## intermetallic TaW5 in No. 65, at 3 GPa
HSE06 results
softest optical mode frequency at q = 0 (negative if unstable): 158.4 1/cm

## intermetallic Y2NiSn4 in No. 38
r2SCAN results
modulus of rigidity: 35.3 GPa
E-modulus: 91.2 GPa
Poisson ratio: 0.29
ρ: 7.06 g/cc
bulk modulus (K): 72.7 GPa
universal anisotropy index A^U: 0.41

## La2O2(O2) in No. 12, interstitial N
r²SCAN, against HSE06's band edges results
E_A − E_V: 2.24 eV
depth of the defect's deepest level from the nearer band edge: 2.24 eV

## NaMoO3F in P21/m
r2SCAN results
average volume per atom: 13.4 A^3/atom

## CoSb(PO4)2 in No. 2
r²SCAN+U results
formation energy from the elements: -2.04 eV atom⁻¹

## perovskite NaZnF3
HSE06 results
theoretical minimum direct energy gap: 6.45 eV

## Au(001) on TiSi(110) (FeB structure)
r²SCAN+rVV10 results
work of separation (WoS): 2.57 J m⁻²
min(W_sep, 2γ_metal): 2.57 J m⁻²
equilibrium wetting angle θ_eq: 33 deg
interlayer distance at the interface: 1.50 angstrom

## intermetallic ZnAl in No. 166
r²SCAN+D4 results
bulk elastic modulus: 94 GPa